Computed values

Compound; Symmetry; Case; Method; Remark; Result; experimental value
GeSiSr2; Amm2, #38; -; r²SCAN; -; "absorption cross section per unit volume of a small sphere in water from 400 to 700 nm 9.5 μm²/μm³; absorption cross section per unit volume of a small sphere in water from 700 to 1350 nm 7.1 μm²/μm³"; -
AuFePSr; P4/nmm, #129; -; r²SCAN; -; magnitude of the Fe spin magnetic moment with spin-orbit coupling 2.51 μB; -
film of largely disordered V3La on a-ZrO2, interfacial oxygen 2 nm⁻²; -; -; r²SCAN; a learned potential made the glass; "vacuum WF of the gate electrode with the dielectric removed 2.838 eV; unrelaxed work of separation 4.121 J m⁻²"; -
CdF6Si; R-3, #148; -; r²SCAN; doubtful; hole effective mass (harmonic mean over directions) 2.661 m0; -
Ca2As; I4/mmm; -; r2SCAN+rVV10; -; number of electrons outside the atoms per formula unit 0.41; -
BiFe2Pd8; C2/m, #12; -; r2SCAN+SOC; -; "hardness parameter κ 0.98; theoretical maximum energy product 65 kJ/m³; spin contribution to the magnetization 0.57 T"; -
alpha-N4Si3; -; (21-30)-oriented surface; r²SCAN; may be polar; surface energy per unit area 2.97 J m⁻²; N4Si3 (phase not stated): mean surface energy = 1.8 J/m² (powder, clean, not oxidised)
YCuTeS; P21/c; N on Te's site, in the growth that favours it most; r2SCAN with HSE06 band edges; -; defect formation energy at mid-gap 2.53 eV; -
Ga2MgS4; C2/c, #15; -; r²SCAN; -; "energy above hull (E_hull) 0.0 meV per atom; E_coh per atom 3.83 eV atom⁻¹; mass density 3.29 g/cm3"; -
P3Sn; R-3m, #166; -; r2SCAN+rVV10; -; formation enthalpy -0.04 eV atom⁻¹; -
Ca2NF; I41/amd; -; r²SCAN; -; "size of the N NMR quadrupolar coupling C_Q 0.438 MHz; highest N NQR frequency 0.328 MHz; V_zz at the F nucleus 0.44 ×10²¹ V/m²; EFG asymmetry parameter η at the F site 0.00"; -
La3Ni2O6; I4/mmm, #139; (1 0 1)-oriented surface, outermost layer NiO, subsurface O; r²SCAN; -; workfunction 3.70 eV; -
DyFrSe2; R-3m, #166; -; r2SCAN+rVV10; -; mean atomic volume 32.6 Å³ per atom; -
K4Pu3HfTe8; R-3m; -; r2SCAN+rVV10; -; magnetic moment per atom 1.00 μB/atom; -
SbScSe; P4/nmm, #129; (1 1 0)-oriented surface; r²SCAN; -; workfunction 3.89 eV; -
Br4Ga2Mg; C2/m, #12; -; HSE; -; calculated bandgap 3.24 eV; -
Cu3NbSe3Te; R3m, #160; -; r²SCAN; -; "energy above hull (E_hull) 0.0 meV per atom; E_coh per atom 4.04 eV atom⁻¹; mass density 5.69 g/cm3; SOC-corrected formation energy -0.543 eV atom⁻¹"; -
Cs2SrSn2Se2S2; C2/m; -; DD-PBE0; -; calculated minimum direct band gap 2.055 eV; -
Ga2MgN4Si; I-42m, #121; V_{N}; r2SCAN with HSE06 band edges; -; "number of unpaired electrons in the +3 charge state 0.00; number of unpaired electrons in the +2 charge state 1; number of unpaired electrons in the +1 charge state 0.00; number of unpaired electrons in the 0 charge state 1; number of unpaired electrons in the -1 charge state 0.00"; -
In4Pt3RhSr2; P-4m2, #115; -; r²SCAN; -; "C11 110 GPa; C12 68.9 GPa; C13 85.6 GPa; C33 127 GPa; C44 16.2 GPa; C66 24.3 GPa"; -
As2O9Zn4; P21/c, #14; V_{O}, Wyckoff site 4e at 0.49, 0.17, 0.01, growth conditions giving the lowest defect formation energy; r2SCAN with HSE06 band edges; further charges may be stable; defect formation energy at mid-gap 0.73 eV; -
Cl6GeMn2; C2/m, #12; -; r2SCAN+U+rVV10 shifted to the HSE06 gap; -; "direct absorption edge (α = 1 μm⁻¹) 4.38 eV; calculated onset–gap separation (E_onset − E_gap) 0.01 eV; direct absorption edge (α = 10 μm⁻¹) 4.44 eV; 589 nm absorption coefficient due to k-conserving transitions 0.00 per μm; ideal solar conversion efficiency of a 0.5 micron thick PV cell without phonon-assisted absorption 0.0 %"; -
C-type O3Sc2; -; -; r2SCAN+SOC; -; "valence-band spin-orbit splitting Δ_SO 0.025 eV; valence-band spin-splitting energy 0.00 meV; valence-band spin-splitting coefficient α 0.00 eV Å; conduction band spin-splitting energy 0.00 meV; spin-splitting coefficient α_CB 0.00 eV Å"; -
Z phase (CrNTa); -; ε_biax = +1.5% in the (001) plane, all other strains zero; rMGGAC; -; calculated bandgap 0.00 eV; -